Calculated properties

Calculations on Hf4BN2 [Cmcm] with r²SCAN yield a bulk modulus of 219 GPa.

Calculations on Ca2Pt3Ga4Sn [P-4m2] with r²SCAN yield a bulk modulus of 99 GPa.

With r²SCAN, we obtain for Sc3HfCu4 [R-3m] a bulk modulus of 106 GPa.

With r²SCAN, we obtain for Zn3ScGaO6 [R3m] a bulk modulus of 171 GPa.

Calculations on LuPdSn [P-62m] with r²SCAN yield a bulk modulus of 105 GPa.

With LDA, we obtain for YbAgGe [P-62m] a bulk modulus of 90 GPa.

With r²SCAN, we obtain for Hf4AlC2S [P-6m2] a bulk modulus of 159 GPa.

With r²SCAN, we obtain for La2AsS [P4/mmm] a bulk modulus of 77 GPa.